First-principles data

ReP3 (Pnma) by r2SCAN shifted to the HSE06 gap → RI at 589 nm (along a) 3.89, b-axis refractive index at 589 nm 4.61, n_c(589 nm) 4.25